Computed values

formula & symmetry & method & remark & volume of the unit cell [Å³] & number of atoms in the cell \\
\hline
trigonal BeCdSeTe & P3m1 & GGA-PBEsol & - & 99.93 & 4 \\
orthorhombic Ba4SbTe2I & Fmmm & GGA-PBEsol & doubtful: it relaxed to a cell whose proportions differ from the given one's by over 8% & 1355 & 32 \\